Calculated properties

crystal & symmetry & system & functional & remark & E$_{f}$ [eV/atom] & experiment \\
\hline
PbGe$_{3}$O$_{8}$ & Cmmm, No. 65 & - & GGA-PBEsol & - & -1.47 & - \\
ordered HgS$_{0.8}$Se$_{0.2}$ & Imm2, No. 44 & - & r²SCAN & - & -0.23 & - \\
TaV$_{3}$Zn$_{2}$C$_{2}$ & P3m1, No. 156 & - & r2SCAN+SOC & - & -0.44 & - \\
Fe$_{2}$Ti$_{2}$O$_{7}$ & Cm, No. 8 & - & HSE & - & -2.44 & - \\
MnGa$_{2}$ & P4/mmm, No. 123 & - & r²SCAN & - & -0.16 & - \\
MnH2C6O4S & C2/c & - & r2SCAN+rVV10 & - & -0.67 & - \\
Ti$_{3}$MoMn$_{2}$ & P4/mmm, No. 123 & - & r²SCAN & - & -0.10 & - \\
cubic perovskite BaTiO$_{3}$ & - & - & r2SCANh & - & -3.42 & BaTiO3 (P4mm): formation enthalpy -3.4405 eV/atom (298 K) \\
Fr$_{2}$AsCl$_{5}$ & I4mm, No. 107 & - & TPSS & - & -1.39 & - \\
RhAs & Pnma, No. 62 & - & SevenNet-l3i5 (machine-learned potential) & - & -0.50 & - \\
CaAg$_{2}$NiF$_{6}$ & Pmmn, No. 59 & - & r2SCAN+U & - & -2.35 & - \\
SrPr$_{11}$MgBr$_{35}$ & Pm, No. 6 & - & r2SCAN+rVV10 & - & -2.12 & - \\
Na$_{2}$ScBr$_{5}$ & Cmcm, No. 63 & - & r2SCAN+rVV10 & - & -1.80 & - \\
Pt3InGa2 & P21/m & - & r²SCAN & - & -0.63 & - \\
BaCuP & P-6m2 & - & rSCAN & - & -0.87 & - \\
KBa$_{2}$AcO$_{4}$ & P2/m, No. 10 & - & r²SCAN & - & -2.71 & - \\
GaTa$_{3}$O$_{9}$ & Amm2, No. 38 & spin polarization neglected & r²SCAN & - & -2.85 & - \\
Ca$_{2}$GeO$_{4}$ & P-3m1, No. 164 & - & r²SCAN & - & -2.72 & - \\
Sc6Co3NiZn2 & I4mm & - & N12 & - & -0.36 & - \\
Cu$_{3}$Al$_{20}$Sb$_{21}$ & P1, No. 1 & - & r²SCAN & - & -0.20 & - \\
TiRuGe & P-62m, No. 189 & - & MACE-MPA-0 (machine-learned potential) & doubtful: it relaxed to a cell whose proportions differ from the given one's by over 8% & -0.64 & - \\
Y$_{3}$TiO & Pm-3m, No. 221 & - & GGA-PBEsol & - & -1.08 & - \\
TlHgMnCl5 & C2/c & - & r2SCAN+U+rVV10 & - & -1.15 & - \\
Hf$_{6}$Os$_{7}$Al$_{16}$ & Fm-3m, No. 225 & - & r²SCAN & - & -0.60 & - \\